Calculated properties

Crystal, Functional, Long-wavelength index of refraction, Optical permittivity ε_opt, n at 589 nm, Birefringence Δn at long wavelengths, Birefringence value (Δn) at λ = 589 nm, Constringence, measured
khibinskite (K₂O₇Si₂Zr), r2SCAN shifted to the HSE06 gap, 1.67, 2.80, 1.69, 0.033, 0.035, 54, "refractive index = 1.715 (khibinskite, at 589 nm, middle principal value)"